Calculated properties

Compound	Theory	Electron barrier from the first layer into the second [eV]	Hole barrier from the first layer into the second [eV]	Calculated first layer's gap [eV]	Calculated second layer's gap [eV]
GaAs0.1875Sb0.8125/Al0.125Ga0.875Sb on InAs(001)	HSE06 + SOC	0.317	-0.005	0.422	0.733